Calculated properties

monoclinic Al₂CuPd₈ [C2/m, monoclinic] / r2SCAN / calculated energy gap 0.00 eV
double perovskite PtZnLa₂O₆ / HSE06 / electronic dielectric constant 5.15 / index of refraction (n) 2.27 / n_max − n_min 0.030 / sub-gap reflectivity R 0.151 / high-frequency polarizability α_∞ 17.5 Å³ per formula unit
rhombohedral MoCoF₆ [R3̄, rhombohedral] / r2SCAN+U / mean local plus induced spin moment per Co atom 3 Bohr magnetons / mean local plus induced spin moment per Mo atom 2 Bohr magnetons
monoclinic ScSr₃P₃ [P2₁/c, monoclinic], Zr dopant on a Sc site / r2SCAN+rVV10 with HSE06 band edges / ZPL position for hole capture by a center of charge 0 1.65 eV / structural relaxation energy after a defect of charge 0 captures a hole 0.24 eV / average phonon energy for hole capture in charge state 0 34 meV / HR factor S, lower limit (h⁺ capture, charge state 0) 7.1 / classical barrier ΔE_b for non-radiative hole capture in the 0 charge state 2.05 eV / emission peak energy for radiative hole capture in charge state 0 1.41 eV
orthorhombic Ti₂MnNiN₄ [Pmm2, orthorhombic] / r2SCAN / calculated energy gap 0.00 eV
orthorhombic Y₂TeSe₂ [Immm, orthorhombic], N dopant on a Se site / r2SCAN+rVV10 with HSE06 band edges (remark: further charges may be stable) / number of unpaired spins in charge state 0 1 / number of unpaired spins in charge state -1 0.00
orthorhombic MgSrN [Cmcm, orthorhombic] / r2SCAN+rVV10 / reflectance (λ = 450 nm) 16 % / reflectance (λ = 550 nm) 14 % / reflectance (λ = 633 nm) 3 % / reflectance (λ = 650 nm) 4 %
scheelite-type WSrO₄, (1 0 1) surface plane, Sr-terminated, with O beneath / r2SCAN / surface energy per unit area 0.66 J m⁻²
EuPtSb [Pnma] / r2SCAN / D(E_F) 0.76 per eV per atom
orthorhombic GeVO₄ [Cmmm, orthorhombic], temp. 600 K / r2SCAN+U / intragranular κ_lat along the a axis (grain size 100 nm) 7.3 W/mK / κ_L ∥ b (within one 100 nm grain) 9.2 W/mK / intragrain lattice thermal conductivity along c for a grain size of 100 nm 12 W/mK
rhombohedral SnIn₁₂Mg₆ [R3̄m, rhombohedral] / r2SCAN / volume per atom 25.4 Å^3/atom
I4₁md TaP(001)/Fm3̄m TiN(100) interface / r2SCAN+rVV10 / minimum interfacial distance 2.30 Å / contact potential difference Φ(TaP) − Φ(TiN) 1.64 eV
trigonal Cd₂MgSe₃ [P3̄m1, trigonal], (101̄0) surface plane, thickness t = 6.8 Å / TASK / E_vac − E_CBM 2.82 eV
monoclinic HfMgGd₂O₆ [P2₁/m, monoclinic] / r2SCAN / calculated density 8.20 g/cc / decomposition energy ΔE_d (compound minus competing phases) 35 meV/atom / cohesive energy 6.90 eV/atom
tetragonal ZnRhLa₂C [P4/mmm, tetragonal] / vdW-DF2 / density of states within about 0.2 eV of the Fermi energy 0.742 states/eV per atom
CaYCuTe2S [Cmcm] / r2SCAN / electric field gradient (EFG) V_zz at calcium nuclei -0.66 ×10²¹ V/m² / η_Q(Ca) 0.90 / magnitude of the Ca quadrupole coupling constant 0.651 MHz / Ca NQR frequency ν_NQR (highest line) 0.127 MHz / electric field gradient (EFG) V_zz at yttrium nuclei 0.90 ×10²¹ V/m² / η_Q(Y) 0.73